| Crystal | Space group | System | Theory | Result |
|---|---|---|---|---|
| YAlO$_{3}$ | - | thin (11$\bar{2}$0)-oriented layer, thickness t ≈ 11 Å | DFT (PBE) | lattice constant a 5.239 Å; lattice constant b 7.456 Å; mean distance to the nearest neighbour 1.951 Å; height between the outermost atoms 9.883 Å |
| IrRhPt$_{2}$ | P3m1 | - | PET-OMat-S (machine-learned potential) | elastic constant C44 50.61 GPa; Poisson's ratio (Hill average) 0.359; longitudinal speed of sound in a polycrystal 4.372 km/s; transverse speed of sound in a polycrystal 2.050 km/s; elastic Debye temperature 278.8 K |
| NiUO$_{4}$ | Imma | - | r²SCAN+U | largest atomic moment 1.69 μB; magnetisation 0.00 T; lead of parallel spins over the best other order -1 meV per magnetic atom |
| Ti$_{3}$Cu$_{2}$Si$_{3}$ | Cmcm | - | DFT (PBE) | energy above competing phases 13 meV/atom; cohesive energy 5.16 eV/atom; states at Fermi level 0.45 per eV per atom |